{"compound": "NaCd4P3", "space_group": "R-3m", "system": "temperature: 300", "method": "self-consistent phonons (a learned potential corrected by PBEsol, on DFT's structure as the potential relaxed it when warm)", "lowest static phonon frequency in the supercell at 300 K from SCPH with a PBEsol-corrected machine-learning potential [cm^-1]": -15, "static frequency of the softest cell-doubling phonon at 300 K (SCPH, PBEsol-corrected potential) [cm^-1]": 13, "static frequency of the lowest zone-center optical phonon at 300 K (SCPH, PBEsol-corrected potential) [cm^-1]": 41, "anharmonicity measure σ^A at 300 K (SCPH, structure relaxed with a PBEsol-corrected MLIP)": 0.37, "V_atom (300 K, SCPH, PBEsol-corrected machine-learned force field) [Å3/atom]": 22.53, "onset temperature of dynamic stability by SCPH using a PBEsol-corrected machine-learning potential [K]": 1180}
{"compound": "CdZnTe2", "space_group": "R3m", "system": "+1.12% [1-100]/[11-20] shear strain", "method": "DFT-PBEsol", "harmonic average of the effective mass of holes over crystal directions [m_e]": 0.162, "ΔE vs. the undeformed cell [meV/atom]": 0.239, "shear component of the stress tensor [GPa]": 0.224}
{"compound": "Ba6N3H2I", "space_group": "P-3m1", "method": "r2SCAN+rVV10", "net magnetic moment μ [Bohr magnetons per atom]": 0.00}
{"compound": "Tl4OBr2", "space_group": "P2_1/m", "method": "DFT-r2SCAN", "heavier-carrier mean m* [m_e]": 0.62}
{"compound": "Zn2Ni3AlO8", "space_group": "P-1", "method": "r2SCAN+U", "cell volume per atom [Å3/atom]": 9.7}
{"compound": "MoZn7", "space_group": "Fm-3m", "method": "PBEsol, quasi-harmonic to first order", "average linear thermal expansion coefficient at 300 K (PBEsol) [×10⁻⁶ K⁻¹]": 15.4, "PBEsol mean coefficient of linear thermal expansion (CLTE) between 300 and 1000 K [×10⁻⁶ K⁻¹]": 15.9, "average Grüneisen parameter at 300 K (PBEsol)": 1.92, "PBEsol thermal pressure coefficient at 300 K [MPa/K]": 5.41}
{"compound": "Al2PAs", "space_group": "Cm", "method": "DFT-r2SCAN", "cell volume per atom [Å3/atom]": 21.6}
{"compound": "In2SeS", "space_group": "P6_3mc", "system": "two-dimensional structure, thickness of 3 layers", "method": "PBE+D3(BJ)", "energy of cleavage [J/m^2]": 0.30}